Computed values

r2SCAN with HSE06 band edges predicts that a-Al₂O₃ with a crystalline TaAlC₂ overlayer, interfacial oxygen 4.5 nm⁻² (remark: a learned potential made the glass; doubtful) has a Schottky barrier Φ_p of 4.513 eV.

r2SCAN with HSE06 band edges gives crystalline Al on amorphous HfSiO4 (remark: a learned potential made the glass; doubtful) a Schottky barrier Φ_p of 4.817 eV.

r2SCAN+rVV10 with HSE06 band edges gives HoRh (100) on Bi₂SiO₅ (100) (remark: this method failed a lab check: a barrier's change between two metals on one substrate; 4f levels left out) a Schottky barrier Φ_p of 2.40 eV.

r2SCAN with hybrid band edges gives an a-Y₀.₆Ti₀.₄O₁.₇ gate dielectric on GaN (remark: a learned potential made the glass) a valence band offset (GaN relative to Y₀.₆Ti₀.₄O₁.₇) of 1.096 eV.

r2SCAN with HSE06 band edges gives a-HfO₂ with a crystalline AuIr overlayer, interfacial oxygen 4.5 nm⁻² (remark: a learned potential made the glass; doubtful) a Schottky barrier Φ_p of 1.896 eV.

r2SCAN with hybrid band edges gives an a-Al₀.₇Nb₀.₃O₁.₈ gate dielectric on GaN (remark: a learned potential made the glass) a valence band offset (GaN relative to Al₀.₇Nb₀.₃O₁.₈) of 1.341 eV.

r2SCAN with hybrid band edges predicts that an a-Hf₀.₈Ti₀.₂O₂ gate dielectric on GaN (remark: a learned potential made the glass) has a valence band offset (GaN relative to Hf₀.₈Ti₀.₂O₂) of 1.183 eV.

r2SCAN with HSE06 band edges gives Al on amorphous HfO2 (remark: a learned potential made the glass; doubtful) a Schottky barrier Φ_p of 4.463 eV.

r2SCAN with hybrid band edges predicts that an a-Al₂O₃ gate dielectric on GaSb (001) (remark: a learned potential made the glass; this method failed its lab check) has a valence band offset (GaSb relative to Al₂O₃) of 4.73 eV and a barrier from the valence band of GaSb to the conduction band of Al₂O₃ of 2.39 eV.

r2SCAN with HSE06 band edges gives a-Al₂O₃ with a crystalline NbAlN₂ overlayer (remark: a learned potential made the glass; doubtful) a Schottky barrier Φ_p of 3.929 eV.

r2SCAN with hybrid band edges gives an a-Si₀.₆Zn₀.₄O₁.₆ gate dielectric on 4H-SiC (remark: a learned potential made the glass) a valence band offset (4H-SiC relative to Si₀.₆Zn₀.₄O₁.₆) of 2.873 eV.

r2SCAN with HSE06 band edges gives a-SiO₂ with a Ni₃Au overlayer (remark: a learned potential made the glass; doubtful) a Schottky barrier Φ_p of 4.706 eV.

r2SCAN with hybrid band edges gives an a-Hf₀.₈Sm₀.₂O₁.₉ gate dielectric on GaN (remark: a learned potential made the glass; 4f levels left out) a valence band offset (GaN relative to Hf₀.₈Sm₀.₂O₁.₉) of 1.26 eV.

r2SCAN with HSE06 band edges predicts that a-Al₂O₃ with a Nb₃Sc overlayer (remark: a learned potential made the glass; doubtful) has a Schottky barrier Φ_p of 4.72 eV.

r2SCAN with hybrid band edges predicts that an a-Ti₀.₈Ga₀.₂O₁.₆₃N₀.₁₈ gate dielectric on GaN (remark: a learned potential made the glass) has a valence band offset (GaN relative to Ti₀.₈Ga₀.₂O₁.₆₃N₀.₁₈) of 0.572 eV.

r2SCAN with HSE06 band edges predicts that a-HfO₂ with a crystalline Ta₃Ru overlayer, interfacial oxygen 7 nm⁻² (remark: a learned potential made the glass; doubtful) has a Schottky barrier Φ_p of 3.857 eV.

r2SCAN with hybrid band edges gives an a-Zn₀.₉Sr₀.₁O gate dielectric on GaN (remark: a learned potential made the glass) a valence band offset (GaN relative to Zn0.9Sr0.1O) of 0.393 eV.

r2SCAN with HSE06 band edges gives a-SiO₂ with a Co₃Mo overlayer (remark: a learned potential made the glass; doubtful) a Schottky barrier Φ_p of 5.082 eV.

r2SCAN with HSE06 band edges predicts that a-ZrO₂ with a La₃Cd overlayer (remark: a learned potential made the glass; doubtful) has a Schottky barrier Φ_p of 4.32 eV.

r2SCAN with HSE06 band edges gives a-HfO₂ with a crystalline Cu₃Ni overlayer, interfacial oxygen 2 nm⁻² (remark: a learned potential made the glass; doubtful) a Schottky barrier Φ_p of 2.956 eV.

r2SCAN with HSE06 band edges predicts that crystalline Nb3ZrC4 on amorphous Al2O3 with 4.5 O/nm² between them (remark: a learned potential made the glass; doubtful) has a Schottky barrier Φ_p of 4.347 eV.

r2SCAN with HSE06 band edges predicts that a-SiO₂ with a Cr₃Y overlayer (remark: a learned potential made the glass; doubtful) has a Schottky barrier Φ_p of 5.938 eV.

r2SCAN with hybrid band edges predicts that an a-Si₀.₈Al₀.₂O₀.₇₆N₀.₇₆ gate dielectric on 4H-SiC (remark: a learned potential made the glass) has a valence band offset (4H-SiC relative to Si₀.₈Al₀.₂O₀.₇₆N₀.₇₆) of 1.04 eV.

r2SCAN with hybrid band edges predicts that an a-In₀.₆Hf₀.₄O₁.₇ gate dielectric on GaN (remark: a learned potential made the glass) has a valence band offset (GaN relative to In₀.₆Hf₀.₄O₁.₇) of 1.112 eV.